When Sr2Ca2Bi2S in Fmmm is calculated with DFT-HSE06, the unit cell volume is 954.0 Å³, the number of formula units Z is 4 and the volume per atom is 34.07 Å³.
We ran DFT-PBE on SnGe in F-43m and found that its unit cell volume is 239.0 Å³, its number of atoms in the cell is 8 and its volume per atom is 29.87 Å³.
We ran r²SCAN+rVV10 on LiSbS2 in C2/m and found that its unit cell volume (16 atoms) is 351.5 Å³.
When VPtS4 in P2/m is calculated with rev-vdW-DF2, the unit cell volume (Z = 1) is 108.4 Å³.
We ran DFT-r2SCAN on Ba2Ag5BiSe5S in Cm and found that its unit cell volume is 724.6 Å³ and its number of atoms in the cell is 28.
We ran AM05 on L12 PdAu3 and found that its unit cell volume (Z = 1) is 65.04 Å³.
We ran DFT-r2SCAN on MgTiSi2Te6 in R3 and found that its unit cell volume (hexagonal axes, 30 atoms) is 929.1 Å³ and its volume per atom is 30.97 Å³.
We ran r²SCAN+rVV10 on CsCdScSe3 in Cmcm and found that its unit cell volume is 700.1 Å³ and its number of atoms in the cell is 24.
When K2PdCl4 (potassium tetrachloropalladate(II)) in P4/mmm is calculated with DFT-PBE, the unit cell volume is 216.9 Å³ and the number of formula units Z is 1.
When CoNiSi4 in Pmmn is calculated with DFT-r2SCAN, the unit cell volume is 151.6 Å³ and the number of formula units Z is 2.
We ran PET-OMat-S+D3(BJ) (machine-learned potential) on Li3BaSr2P3 in R32 and found that its unit cell volume (hexagonal axes) is 608.1 Å³ and its number of atoms in the cell is 27.
When Mg2Cr2S5 in Pmm2 is calculated with r²SCAN+rVV10, the unit cell volume is 1317 Å³ and the number of atoms in the cell is 72.
We ran DFT (LDA) on wurtzite magnesium selenide in P63mc and found that its unit cell volume is 101.4 Å³ and its number of formula units Z is 2.
We ran r²SCAN+rVV10 on C15H15Cl2N5OPd in P-1 and found that its unit cell volume (78 atoms) is 827.6 Å³.
When TaNb2Si2C5 in P3m1 is calculated with HSEsol, the unit cell volume (10 atoms) is 123.6 Å³ and the volume per atom is 12.36 Å³.
We ran DFT-HSE06 on InNiSe2 in P-6m2 and found that its unit cell volume is 89.71 Å³ and its number of atoms in the cell is 4.
We ran r²SCAN+U on CuZnF4 in C2/m and found that its unit cell volume is 137.5 Å³, its number of atoms in the cell is 12 and its volume per atom is 11.46 Å³.
We ran r²SCAN+rVV10 on Ca8BiSb5 in I-4 and found that its unit cell volume (28 atoms) is 845.3 Å³.
We ran MACE-MPA-0 (machine-learned potential) on LaRh2B2C in I4/mmm and found that its unit cell volume (Z = 2) is 157.2 Å³.
We ran DFT-HSE06 on LaCuZnGe2 in I-4m2 and found that its unit cell volume (Z = 2) is 190.1 Å³.
We ran PW91 on WMo2Pt in P4/mmm and found that its unit cell volume (4 atoms) is 62.91 Å³.
When CsPdCl3 in P63/mmc is calculated with r²SCAN+rVV10, the unit cell volume (Z = 2) is 269.6 Å³ and the volume per atom is 26.96 Å³.
When KFe(SO4)2 (potassium iron(III) sulfate) in P-3 is calculated with r²SCAN+U, the unit cell volume (Z = 1) is 161.8 Å³.
When WZrSe4 in Cmm2 is calculated with rev-vdW-DF2, the unit cell volume (Z = 2) is 274.1 Å³.
When Sc2ZnAl3 in Pmm2 is calculated with GAM, the unit cell volume is 105.1 Å³ and the number of formula units Z is 1.
We ran DFT-PBEsol on Ni3Hf7S14 in P-3 and found that its unit cell volume (Z = 1) is 436.8 Å³ and its volume per atom is 18.20 Å³.
When fcc platinum is calculated with DFT-PBE, the unit cell volume (4 atoms) is 62.55 Å³ and the volume per atom is 15.64 Å³.
We ran PBEsol+U on LiZnSbO4 in I-4 and found that its unit cell volume is 191.3 Å³ and its number of atoms in the cell is 14.
When NaIrSe2 in R-3m is calculated with r²SCAN+rVV10, the unit cell volume (hexagonal axes, 12 atoms) is 241.7 Å³.
When Ba2SiP2 in P21/c is calculated with r²SCAN+rVV10, the unit cell volume (Z = 4) is 577.0 Å³ and the volume per atom is 28.85 Å³.
We ran DFT-r2SCAN on Co15Ni2Pd in P-31m and found that its unit cell volume is 201.4 Å³, its number of atoms in the cell is 18 and its volume per atom is 11.19 Å³.
We ran DFT-PBE on ordered Al0.5Ga0.5P0.5As0.5 in Cm and found that its unit cell volume is 532.7 Å³ and its number of atoms in the cell is 24.